Task: estimate the LDA result for tetragonal Bi2S2Te [I41md, No. 109].
Answer: unit cell volume (Z = 4) 594.3 Å³

Q: What does PET-OMat-S (machine-learned potential) give for orthorhombic In3AlN3As [Pmm2, No. 25]?
A: The unit cell volume (Z = 1) is 139.3 Å³ and the volume per atom is 17.41 Å³.